Calculated properties

| compound | space group | case | theory | remark | result |
|---|---|---|---|---|---|
| GeO2 | - | O migration by the vacancy mechanism, rutile, charge +2 | RPA+ on HSE06's orbitals | not checked against measurements | E$_{m}$ (third-shortest jump, 2.87 Å) 2.90 eV |
| monoclinic hafnium oxide | - | diffusion of the N$_{O}$-V$_{O}$ complex, -1 charge state | HSE06 | this method missed its lab check | [0 1 0] migration barrier 3.42 eV |
| ordered zinc blende InGaAs$_{2}$ | - | C diffusing interstitially, neutral, unpaired electrons: 2 | HSE06 | The search reached its limit of time before it had tried every likely hop, so a lower path is likelier than usual; In r2SCAN, with 0 unpaired electrons, a form that isn't compact lies up to 0.2 eV below the one that the barrier counts from; In r2SCAN, at the highest saddle, a mostly filled level lies 0.22 eV above the host's conduction edge, so with that method's gap the defect may not hold this charge there; In HSE06 the form with 0 unpaired electrons is 0.08 eV lower, and its own barrier is 0.68 eV | migration barrier within the (0 0 1) plane 0.69 eV |
| diamond-cubic carbon | - | Hf diffusing interstitially, +1 charge state, unpaired electrons: 1 | r2SCAN | In r2SCAN a form with the displaced host atom further from the guest, or the host further rearranged, lies up to 1.2 eV below the lowest compact form | energy barrier for migration in three dimensions 2.49 eV |
| corundum alumina | - | diffusion of the N$_{O}$-V$_{O}$ complex, +1 charge state | RPA+ on HSE06's orbitals | this method missed its lab check | energy barrier for migration in three dimensions 2.76 eV |
| orthorhombic disilicon dinitride oxide | - | diffusion of the C$_{N}$-V$_{N}$ complex, neutral | r2SCAN | this method missed its lab check | [0 0 1] migration barrier 5.32 eV |
| ordered ferroelectric HZO | - | F diffusing interstitially, -1 charge state | r2SCAN | this method missed its lab check | [0 0 1] migration barrier 0.81 eV |
| CaF2 | Fm-3m | Ar migration by the interstitial mechanism, fluorite-type, charge 0 | HSE06 | - | 3D migration energy barrier E$_{m}$ 1.01 eV |
| rock salt magnesium oxide | - | Na diffusing interstitially, +1 charge state | HSE06 | - | 3D migration energy barrier E$_{m}$ 0.31 eV |
| wurtzite zinc oxide | - | diffusion of the S$_{O}$-V$_{O}$ complex, neutral | RPA+ on r²SCAN's orbitals | In r2SCAN, at the highest saddle, a mostly filled level lies 0.18 eV above the host's conduction edge, so with that method's gap the defect may not hold this charge there; this method missed its lab check | migration energy within the (0 0 1) plane 2.85 eV |
| PbSn$_{3}$Te$_{4}$ | Pm-3m, #221 | Te diffusing interstitially, path: the easiest | r²SCAN+rVV10 on a learned potential's paths | - | migration barrier 0.03 eV |
| wurtzite gallium nitride | - | Ge diffusing interstitially, +2 charge state | CCSD(T) embedded in RPA+ | this method missed its lab check | migration energy within the (0 0 1) plane 0.86 eV |
| tetragonal zirconia | - | diffusion of the F$_{O}$-V$_{O}$ complex, +1 charge state | CCSD(T) embedded in RPA+ | At the highest saddle the closed shell isn't the lowest electronic state; The program warned of excitonic_instability and gap_may_close; A doubles amplitude reaches 0.19, so one determinant may be a poor start; this method missed its lab check | migration energy within the (0 0 1) plane 1.85 eV |
| diamond-cubic silicon | - | Pt diffusing interstitially, neutral | RPA+ on HSE06's orbitals | - | energy barrier for migration in three dimensions 0.28 eV |
| α-quartz silica | - | Ge diffusing interstitially, +2 charge state | r2SCAN | this method missed its lab check | [0 0 1] migration barrier 0.17 eV |
| In$_{7}$AlP$_{8}$ | F-43m, #216 | Al diffusing interstitially, ion charge: 3, path: the easiest | r²SCAN+rVV10 on a learned potential's paths | - | migration barrier 1.49 eV |
| 3C-silicon carbide | - | K diffusing interstitially, +1 charge state, unpaired electrons: 2 | CCSD(T) embedded in RPA+ | If the spin changes on the way, to 0 unpaired electrons, the barrier in r2SCAN could be as low as 1.42 eV; If the spin changes on the way, to 0 unpaired electrons, the barrier in HSE06 could be as low as 1.24 eV; The program warned of gap_may_close; The region's orbitals weren't clearly set apart from the rest in both structures, so the two regions may not be alike; The program warned of embedding_orbital_count_uncertain and gap_may_close; this method missed its lab check | energy barrier for migration in three dimensions 1.62 eV |
| ZnS | - | F migration by the interstitial mechanism, zinc-blende, charge -1 | CCSD(T) embedded in RPA+ | this method missed its lab check | energy barrier for migration in three dimensions 1.33 eV |
| SiGe | - | Sn migration by the interstitial mechanism, ordered zinc-blende, charge +2 | r2SCAN | In r2SCAN, at the highest saddle, a mostly empty level lies below the host's valence edge, so the defect may not quite hold this charge there; At the highest saddle the closed shell isn't the lowest electronic state | energy barrier for migration in three dimensions 1.63 eV |
| Ni$_{20}$Zn$_{3}$B$_{6}$ | Fm-3m, #225 | vacancy-mediated Ni self-diffusion, path: the easiest | r²SCAN on a learned potential's paths | - | migration barrier 1.10 eV |
| zinc blende indium phosphide | - | Si diffusing interstitially, +2 charge state | r2SCAN | - | energy barrier for migration in three dimensions 1.26 eV |
| Na$_{14}$Mn$_{2}$O$_{9}$ | P-3, #147 | vacancy-mediated Na self-diffusion, ion charge: 1, path: the easiest | r²SCAN+U on a learned potential's paths | - | migration barrier 0.58 eV |
| rutile tin dioxide | - | diffusion of the F$_{O}$-V$_{O}$ complex, +3 charge state | RPA+ on HSE06's orbitals | The guest and the vacancy have formal charges of one sign, so they may repel, and be kept together only by the definition; this method missed its lab check | energy barrier for migration in three dimensions 1.49 eV |
| Pd2B | Pnnm | Pd migration by the interstitial mechanism, path: the easiest | r²SCAN on a learned potential's paths | - | migration barrier 0.19 eV |